First-principles data

Compound	Symmetry	Case	Method	Result
MnAl$_{1-x}$Ga$_x$ (x = 0.5)	P4/mmm, no. 123	random solid solution	r2SCAN	mean magnitude of m$_s$(Mn) inside atomic spheres 3.30 μ_B
Fe$_x$In$_{1-x}$PO$_4$ (x = 0.25)	Cmcm, no. 63	random solid solution	r2SCAN+U	mean magnitude of m$_s$(Fe) inside atomic spheres 4.00 μ_B